AM05 predicts that Hf₂MoAl₃ (R3̄m) has a formation energy of -0.40 eV/atom. r²SCAN gives Nb₁₄RuPt (Cmmm) a bandwidth of hyperbolic dispersion of 0.00 eV and an average interband contribution to Im(ε) in the 800–2500 nm range of 62. HSE06 gives LaCo2NiCu2 (Cccm) (remark: doubtful: it includes the strain energy of another functional's geometry) a formation energy of -0.20 eV/atom. r²SCAN+U predicts that CaV3O5 (P21/m) has a theoretical bandgap of 0.41 eV. r²SCAN+rVV10 predicts that Hg₂Zn₄S₅Se (R3m) has a formation energy of -0.71 eV/atom. r²SCAN+rVV10 shifted to the HSE06 gap predicts that C₁₈H₁₅NO₃ (P1̄) has a long-wavelength limit of the optical refractive index n_∞ of 1.84, a high-frequency dielectric constant of 3.38, a n at 589 nm of 1.92, a long-wavelength refractive-index anisotropy of 0.489, a Δn(589 nm) of 0.592 and an Abbe number of 13. GGA-PBEsol gives Mn₂Ir₂Co₂GaSi (P4̄m2) (ε_biax = +0.75% in the (001) plane) a magnetization M of 1.13 μ_B/atom. r²SCAN predicts that MgScNpO₆ (P3̄1c) has a magnitude of the Sc quadrupole coupling constant of 2.60 MHz, a position of the highest-frequency peak in the scandium NQR spectrum of 0.557 MHz, a Np-site V_zz of 20.7 ×10²¹ V/m², a (V_xx − V_yy)/V_zz at the Np site of 0.00, an O-site V_zz of 3.55 ×10²¹ V/m² and a (V_xx − V_yy)/V_zz at the O site of 0.55.